Calculated properties

When Ni3FeSi2 (P-3m1) is calculated with SevenNet-0 (machine-learned potential), the conventional cell volume is 65.08 Å³ and the number of atoms in the cell is 6.
When AlRhCl6 (C2) is calculated with SevenNet-0+D3(BJ) (machine-learned potential), the volume of the unit cell (Z = 2) is 358.2 Å³.
We ran GGA-PBEsol on Ga3Co6Nb2Ti (Immm) and found that its conventional cell volume is 299.2 Å³, its number of atoms in the cell is 24 and its volume per atom is 12.47 Å³.
When CuSr2O2IBr (I4mm) is calculated with r²SCAN+rVV10, the conventional cell volume (14 atoms) is 296.9 Å³.
When AgNCO (R3m) is calculated with LDA, the cell volume V (hexagonal axes) is 160.5 Å³, the number of formula units Z is 3 and the volume per atom is 13.37 Å³.
We ran PET-OMAD-S+D3(BJ) (machine-learned potential) on BN (F-43m) and found that its conventional cell volume is 46.32 Å³ and its number of atoms in the cell is 8.
When BaGaSnH (P3m1) is calculated with r²SCAN+rVV10, the unit cell volume is 95.16 Å³, the number of formula units Z is 1 and the volume per atom is 23.79 Å³.
When ScZrNi2 (Fm-3m) is calculated with GGA-PBEsol, the unit cell volume is 249.1 Å³ and the number of formula units Z is 4.
We ran GGA-PBEsol on CoTi3S6 (R-3) and found that its unit cell volume (hexagonal axes, 30 atoms) is 467.8 Å³ and its volume per atom is 15.59 Å³.
We ran r²SCAN on Rh2CaSrGe2 (P4mm) and found that its volume of the unit cell is 130.8 Å³ and its number of formula units Z is 1.
When AmMnTeO6 (C2/c) is calculated with r²SCAN+U, the conventional cell volume is 473.8 Å³ and the number of atoms in the cell is 36.
We ran r²SCAN+U+rVV10 on MoHg3F6 (C2/m) and found that its unit cell volume is 325.4 Å³ and its number of formula units Z is 2.
When hcp Gd (P63/mmc) is calculated with LDA, the unit cell volume (2 atoms) is 57.82 Å³.
We ran MACE-MPA-0 (machine-learned potential) on Al4NiGdGe2 (R-3m) and found that its unit-cell volume (hexagonal axes) is 452.5 Å³, its number of atoms in the cell is 24 and its volume per atom is 18.86 Å³.
We ran GGA-PBEsol on GaInScN3 (P3m1) and found that its conventional cell volume (6 atoms) is 66.07 Å³.
We ran LDA on ellisite (Tl3AsS3) (R3m) and found that its unit cell volume (hexagonal axes) is 517.3 Å³ and its number of atoms in the cell is 21.